Simulation summary

crystal & space group & theory & result & experiment \\
\hline
CoBiBa$_2$O$_5$ & Pnma & r²SCAN+U & calculated minimum vertical gap between the valence and conduction bands 1.92 eV & - \\
tricalcium aluminate & P1 & r2SCAN & calculated minimum vertical gap between the valence and conduction bands 4.44 eV & - \\
bismuth titanate & C2/m & r2SCAN & calculated minimum vertical gap between the valence and conduction bands 2.95 eV; calculated band gap with SOC 1.91 eV & Bi4Ti3O12 (phase not stated): band gap = 2.9 eV \\
Ba2ZrOSe3 & Immm & HSE06 & calculated minimum vertical gap between the valence and conduction bands 1.71 eV; calculated band gap with SOC 1.66 eV & - \\
Ti$_3$Sc$_4$O$_{12}$ & P$\bar{1}$ & r2SCAN & calculated minimum vertical gap between the valence and conduction bands 3.25 eV & - \\
SnCdNa$_2$Se$_4$ & I$\bar{4}$ & r²SCAN+rVV10 & calculated minimum vertical gap between the valence and conduction bands 1.78 eV; calculated band gap with SOC 1.73 eV & - \\
PuFrSbO$_6$ & C2/m & HSE06 & calculated minimum vertical gap between the valence and conduction bands 1.98 eV & - \\
LiAgCu2O2 & Ibam & HSE06 & calculated minimum vertical gap between the valence and conduction bands 2.22 eV; calculated band gap with SOC 2.14 eV & - \\
C$_9$H$_3$F$_5$O$_2$ & P$\bar{1}$ & r²SCAN+rVV10 & calculated minimum vertical gap between the valence and conduction bands 2.89 eV & - \\
ordered BI$_2$Br & Pm & HSE06 & calculated minimum vertical gap between the valence and conduction bands 3.74 eV; calculated band gap with SOC 3.39 eV; calculated direct band gap with SOC 3.45 eV & - \\
La4O4ICl3 & P4mm & r²SCAN+rVV10 & calculated minimum vertical gap between the valence and conduction bands 3.89 eV; calculated band gap with SOC 3.60 eV & - \\
C14H10O5 & C2/c & HSE06 & calculated minimum vertical gap between the valence and conduction bands 3.96 eV; calculated band gap with SOC 3.89 eV & - \\